- AgFe2F8 [C2/m]: r2SCAN+U shifted to the HSE06 gap refractive index at long wavelengths 1.73, electronic permittivity 2.99, refractive index at 589 nm 1.80, birefringence at long wavelengths 0.222, birefringence at 589 nm 0.282, Abbe number 11
- BeZnHg3Te5 [Pm], -2% biaxial strain in the (001) plane: PBE0 calculated band gap 1.37 eV
- Sb2SeTe2, neutral antisite Te on the Sb sublattice (next to 2 Se and 4 Te) in a sheet, 20-atom simulation cell, with respect to the elemental phases: DFT (PBEsol) formation energy 1.03 eV
- La2CoIr4As3 [P-4m2]: DFT (r2SCAN) field gradient Vzz (La) -2.06 ×10²¹ V/m², quadrupole coupling size (La) 10.2 MHz, highest NQR line (La) 2.11 MHz, field gradient Vzz (Co) -4.74 ×10²¹ V/m², field gradient's asymmetry (Co) 0.00
- SnGeSi2 [I-42d]: DFT (r2SCAN) (remark: signs depend on the cell's orientation) ions' part of the Pockels coefficient (r63) 0.13 pm/V, ions' part of the Pockels coefficient (r41) 0.20 pm/V
- Zn8GaAl2 [C2/m]: DFT (r2SCAN) volume 15.0 Å³ per atom
- stannite-type Cu2MgSnS4, electrons: HSE06+SOC Seebeck coefficient at 300 K (doping 1e+18 per cm³) -300 μV/K, Seebeck coefficient at 300 K (doping 1e+19 per cm³) -126 μV/K, Seebeck coefficient at 300 K (doping 1e+20 per cm³) -35 μV/K
- Sc2AlMoO6 [R3], at 600 K: r2SCAN+U frequency below which heat is carried (50%) 85 cm-1, frequency below which heat is carried (90%) 220 cm-1
- CaCrO4 [Cmcm], electrons: r2SCAN+SOC Seebeck coefficient at 300 K (doping 1e+18 per cm³) -748 μV/K, Seebeck coefficient at 300 K (doping 1e+19 per cm³) -550 μV/K, Seebeck coefficient at 300 K (doping 1e+20 per cm³) -356 μV/K, Seebeck coefficient at 300 K (doping 1e+21 per cm³) -188 μV/K
- Ba6Mn5OS15 [C2221]: DFT (r2SCAN) density 4.36 g/cm³
- BaSr3Ir [Cmcm]: r2SCAN+rVV10 wavelength (dip in reflectance) 390 nm, reflectance (dip in reflectance) 34 %
- Sr3Ag6Sb5 [Pmmn]: r2SCAN+rVV10 states at Fermi level with spin-orbit coupling 0.29 per eV per atom
- Lu2MoO6 [I41/acd]: DFT (r2SCAN) volume 12.2 Å³ per atom
- TaIr [Cmcm]: DFT (PBEsol) lowest optical phonon at the zone centre (negative if imaginary) 101.1 cm⁻¹, electron-phonon coupling constant λ 0.505, electrons' mean free path at 300 K 5.898 nm
- pyrochlore Y2Ge2O7 [Fd-3m], holes: r2SCAN+SOC Seebeck coefficient at 900 K (doping 1e+18 per cm³) 848 μV/K, Seebeck coefficient at 900 K (doping 1e+19 per cm³) 649 μV/K, Seebeck coefficient at 900 K (doping 1e+20 per cm³) 451 μV/K, Seebeck coefficient at 900 K (doping 1e+21 per cm³) 251 μV/K
- Sr2NiCuN [P4/mmm]: DFT (r2SCAN) field gradient Vzz (Sr) -13.8 ×10²¹ V/m², field gradient's asymmetry (Sr) 0.24, quadrupole coupling size (Sr) 102 MHz, highest NQR line (Sr) 16.9 MHz, field gradient Vzz (Ni) -2.28 ×10²¹ V/m², field gradient's asymmetry (Ni) 0.00
- CsHgN3O6 [R3], (0001) biaxial strain, ε = -4.5%: DFT (PBEsol) energy relative to the unstrained cell 9.078 meV/atom, mean in-plane stress, positive in tension -2.075 GPa
- α-Zn2V2O7 [C2/c], interstitial Zn: r2SCAN with HSE06 band edges (remark: further charges may be stable) unpaired electrons (charge +2) 0.00, unpaired electrons (charge +1) 1
- CdCl2-type CoCl2 [R-3m]: HSEsol electronic permittivity 3.26
- KAlSiO4 [P31c]: DFT (r2SCAN) refractive indices for light polarised (across c) 1.537, refractive indices for light polarised (along c) 1.534 [experimental value: KAlSiO4 (kalsilite, P63): refractive index 1.537 (at 589 nm, along c, natural mineral, 2.1% Na2O, 1.6% Fe2O3); KAlSiO4 (kalsilite, hexagonal, P63): refractive index 1.542 (at 589 nm, in the basal plane)]
- NiFeO3 [R3], calculated at 300 K: r2SCAN+U frequency below which heat is carried in 100 nm grains (50%) 111 cm-1, frequency below which heat is carried in 100 nm grains (90%) 227 cm-1
- C12H12Br6N6Re [P-1]: r2SCAN+rVV10 largest spin moment within a sphere 1.97 μB
- C4H16Cl6N2Ti [Pnnm]: hybrid DFT (HSE06) calculated band gap 3.60 eV
- SrFe4Al8 [I4/mmm]: r2SCAN+SOC orbital moments (spins along a, Sr) -0.001 μB